Simulation summary

At the SevenNet-0+D3(BJ) (machine-learned potential) level, ordered Rb₀.₅Li₁.₅S (space group C2/m) shows an average volume per atom of 19 A^3/atom.
According to DFT-PBEsol, GaIrSrZn (space group R3m) has an average volume per atom of 22 A^3/atom.